| formula | symmetry | method | remark | result |
|---|---|---|---|---|
| ZnCd₂Se₃ | Imm2 | Stillinger-Weber (force field) | without LO-TO splitting | highest-frequency Γ mode without LO–TO splitting 311 cm-1 |
| Pt₂NdSi₂ | I4/mmm | DFT (LDA) | - | calculated bandgap 0.00 eV |